Simulation summary

Within r2SCAN meta-GGA, švenekite (CaH4As2O8) is found to have a net moment per formula unit of 0.00 μB.
monoclinic Y6C2N [No. 12] was studied in DFT-LDA, where its net magnetisation equals 0.00 μB per formula unit.